Computed values

* AcAm3N4 (Cmmm): r²SCAN unit cell volume 269.3 Å³, number of formula units Z 2, volume per atom 16.83 Å³
* Bi1 F1 Nb1 O7 Ta1 (No. 38): r²SCAN unit cell volume 279.8 Å³, number of formula units Z 2
* Ag3 Li1 Mg2 (No. 164): PBEsol unit cell volume 101.6 Å³, number of atoms in the cell 6, volume per atom 16.94 Å³
* Ge1 O4 Sn1 (No. 60): r²SCAN unit cell volume 253.4 Å³, number of formula units Z 4
* delta1-MoN: SevenNet-0 (machine-learned potential) unit cell volume 20.52 Å³, number of atoms in the cell 2
* Al2 Ga1 Ti2 W1 (No. 12): rMS-RPBEl unit-cell volume (Z = 2) 194.1 Å³
* K1 Ni3 P2 (No. 194): r²SCAN unit-cell volume 190.9 Å³, number of atoms in the cell 12
* As2 Ga3 In1 Sb2 (No. 160): PET-MAD-S 1.6 (machine-learned potential) volume of the conventional unit cell (hexagonal axes) 654.8 Å³, number of formula units Z 3, volume per atom 27.28 Å³